[DFT-r2SCAN] Ag5Zn2Al2 [P-1]: ⟨q_Bader⟩(Ag) = -0.47 e, ⟨q_Bader⟩(Zn) = 0.16 e, ⟨q_Bader⟩(Al) = 1.00 e
[r²SCAN+U] Mg(VO)2(PO4)2 [C2]: ⟨q_Bader⟩(Mg) = 1.78 e, ⟨q_Bader⟩(V) = 2.18 e, ⟨q_Bader⟩(P) = 3.89 e, ⟨q_Bader⟩(O) = -1.39 e
[r²SCAN+rVV10] Tl3Np2VSe6 [C2/m]: ⟨q_Bader⟩(Tl) = 0.56 e, ⟨q_Bader⟩(Np) = 1.80 e, ⟨q_Bader⟩(V) = 1.29 e, ⟨q_Bader⟩(Se) = -1.09 e
[r²SCAN+rVV10] Y5Te6 [C2/m]: ⟨q_Bader⟩(Y) = 1.72 e, ⟨q_Bader⟩(Te) = -1.43 e